DFT results

With PET-OMat-S (machine-learned potential), we obtain for tetragonal Nb$_{4}$Cd$_{3}$ (space group I4/mmm, no. 139) a conventional cell volume of 280.7 Å³ and a number of formula units Z of 2.
Calculations on TlSi3P2 (space group C2/m) with r2SCAN+rVV10 yield a unit-cell volume (Z = 4) of 522.0 Å³.
Calculations on hexagonal GaN (space group P6$_{3}$/mmc, no. 194) with DFT-PBE yield a cell volume (4 atoms) of 46.82 Å³.
Calculations on tetragonal Rb$_{2}$HCl (space group P4/mmm, no. 123) with DFT (LDA) yield a volume of the unit cell (Z = 1) of 120.5 Å³ and a volume per atom of 30.12 Å³.
With DFT-PBEsol, we obtain for AgCuIn2Se2S2 (space group P1) a unit-cell volume of 190.9 Å³ and a number of atoms in the cell of 8.
Calculations on tetragonal LaRh$_{2}$B$_{2}$N (space group I4/mmm, no. 139) with DFT-r2SCAN yield a volume of the unit cell of 151.0 Å³ and a number of atoms in the cell of 12.
With DFT-r2SCAN, we obtain for rhombohedral Mg$_{2}$SSe (space group R$\bar{3}$m, no. 166) a conventional cell volume (hexagonal axes) of 228.3 Å³ and a number of atoms in the cell of 12.
Calculations on monoclinic K$_{2}$Ti$_{4}$O$_{9}$ (space group C2/m, no. 12) with SevenNet-l3i5 (machine-learned potential) yield a cell volume V of 828.4 Å³ and a number of atoms in the cell of 60.